Simulation summary

We ran GGA-PBEsol on orthorhombic Sr<sub>2</sub>Fe<sub>3</sub>O<sub>5</sub> in Cmmm (ferromagnetic configuration) and found that its magnetization M is 0.90 μB/atom.
When HfZrIr2Sb2 in P-4m2 is calculated with r2SCAN meta-GGA, the magnetization M is 0.00 μB/atom.